With HSE06, we obtain for WCaN2 (P63/mmc) a calculated bandgap energy of 0.67 eV.
With r2SCAN, we obtain for CuTeS (P213) a hyperbolic bandwidth of 0.00 eV, a C* of 7, a color coordinate L* of 72, a CIELAB a* of -6, a CIE 1976 colour parameter b* of 4 and a solar absorption efficiency of a flat surface of 55 %.